Simulation summary

LuAu (Pnma, orthorhombic) by DFT-r2SCAN -> cell volume V 178.3 Å³, number of formula units Z 4
MgCN2 (magnesium carbodiimide) (R-3m, rhombohedral) by DFT-r2SCAN -> unit cell volume (hexagonal axes, 12 atoms) 130.3 Å³, volume per atom 10.86 Å³
PtHgPb4 (I422, tetragonal) by PET-OMat-S (machine-learned potential) -> unit cell volume (Z = 2) 328.1 Å³
Ba3SrTa2S9 (P-3m1) by DFT-r2SCAN -> unit cell volume (15 atoms) 409.0 Å³